DFT results

We ran r2SCAN+rVV10 on Ag2CdGeTe2Se2 (space group C2, no. 5) and found that its density is 5.87 g/cm³, its energy above competing phases is 33 meV/atom and its cohesive energy is 3.02 eV/atom.